At the optB86b-vdW level, HgSnF₇ (P1) shows a unit-cell volume (9 atoms) of 136.5 Å³.
At the r²SCAN-L level, As3AlN3Sb (Cm) shows a unit-cell volume (16 atoms) of 275.7 Å³.
At the MACE-MPA-0 (machine-learned potential) level, Co₂PdNi₄ (C2/m) shows a unit-cell volume of 163.7 Å³, a number of formula units Z of 2 and a volume per atom of 11.69 Å³.
At the PET-OMat-S (machine-learned potential) level, MoNb₂Ru₃ (P4/mmm) shows a unit-cell volume (6 atoms) of 94.18 Å³ and a volume per atom of 15.70 Å³.
According to r²SCAN+U, Be₂NiAl₂GeO₈ (Pmc2₁) has a unit-cell volume of 239.7 Å³ and a number of formula units Z of 2.
At the GFN1-xTB (tight binding) level, Ga5As4P (Imm2) shows a unit-cell volume of 473.7 Å³, a number of atoms in the cell of 20 and a volume per atom of 23.69 Å³.
At the r2SCAN meta-GGA level, Cu₃WSbSe₃ (R3m) shows a unit-cell volume (hexagonal axes, 24 atoms) of 547.2 Å³ and a volume per atom of 22.80 Å³.
According to DFT (PBEsol), TaTiRu₃Co₃ (P4mm) has a unit-cell volume of 101.5 Å³ and a number of atoms in the cell of 8.
At the PET-OMAD-S+D3(BJ) (machine-learned potential) level, Cd₃ZnSe₄ (Pc) shows a unit-cell volume of 411.8 Å³ and a number of formula units Z of 2.
At the r2SCAN meta-GGA level, Mg₂Pt₃Au₃ (Pmmm) shows a unit-cell volume of 128.6 Å³ and a number of formula units Z of 1.
According to PET-MAD-S 1.6 (machine-learned potential), hexagonal gallium mononitride has a unit-cell volume (4 atoms) of 45.48 Å³.
At the r2SCAN meta-GGA level, magnesium aluminium oxide (R3m) shows a unit-cell volume (hexagonal axes, 168 atoms) of 1583 Å³.